First-principles data

## CuSnO2 (Pm)
PBE+D3(BJ) results
unit cell volume (12 atoms): 157.9 Å³

## thallium copper magnesium selenide TlCuMgSe₂ (#119)
DFT (PBEsol) results
unit cell volume (10 atoms): 226.0 Å³

## delafossite AgAlO2 (R-3m)
HSE06 hybrid DFT results
unit cell volume (hexagonal axes, 12 atoms): 132.4 Å³
volume per atom: 11.03 Å³

## cesium rubidium indium fluoride Cs₂RbInF₄ (#10)
HSE06 hybrid DFT results
unit-cell volume (Z = 1): 200.6 Å³

## Cu₃ZnGa₂Si₅AsP₁₂ (#1)
r2SCAN meta-GGA results
unit-cell volume: 442.6 Å³
number of formula units Z: 1

## Li2Ga2SeS3 (C2)
rev-vdW-DF2 results
volume of the conventional unit cell: 337.3 Å³
number of formula units Z: 2

## lanthanum palladium aluminum silicide La₃PdAl₃Si₂ (#189)
r2SCAN meta-GGA results
cell volume (9 atoms): 200.8 Å³
volume per atom: 22.31 Å³

## ordered Sn₀.₂₅Si₀.₇₅ (#115)
PET-OMAD-S (machine-learned potential) results
cell volume V (4 atoms): 92.78 Å³